r2SCAN+rVV10 with HSE06 band edges gives Se on Te's site in Mg3Te2Se (space group Cc) (site 4a at 0.39 0.25 0.64, in the growth that favours it most) a formation energy at the VBM for charge state +1 of -0.04 eV and a formation energy at the VBM for charge state 0 of 0.08 eV.